Simulation summary

r2SCAN+DMFT at 600 K, paramagnetic gives Ti3SiN2 (P63/mmc) a DFT+DMFT mass enhancement factor of 1.15, a DMFT instantaneous local magnetic moment of 1.537 μ_B, a long-time local moment from DMFT of 0.07 μ_B and a DMFT bandgap E_g in the PM phase of 0.0 eV.